AMSET without the carriers' screening of phonons (r²SCAN's bands fitted to HSE06's, with spin-orbit coupling) predicts that MgTe2 in Pbca (temperature: 600, bands: hse06, carriers: holes, doping: 19) has a Seebeck coefficient calculated with AMSET at 600 K and a hole concentration of 10¹⁹ cm⁻³ of 443 μV K⁻¹, a peak thermoelectric power factor (PF) for holes calculated with AMSET at 600 K of 14.3 μW/(cm K²), a maximum p-type power factor along the best axis at 600 K from AMSET of 19.7 μW/(cm K²), a p-type power factor anisotropy at 600 K (AMSET, best-axis peak over worst-axis value at the same doping) of 2.1 and a dimensionless figure of merit at 600 K, optimized over hole concentration, for an assumed phonon thermal conductivity of 0.62. AMSET without the carriers' screening of phonons (r²SCAN's bands fitted to HSE06's, with spin-orbit coupling) predicts that (Se<sub>4</sub>S<sub>2</sub>)(Se<sub>6</sub>)<sub>2</sub> in P-1 has a Seebeck coefficient calculated with AMSET at 600 K and a hole concentration of 10¹⁹ cm⁻³ of 583 μV K⁻¹ and a polar optical phonon scattering rate of holes in the pure crystal at 600 K of 108.3 per ps.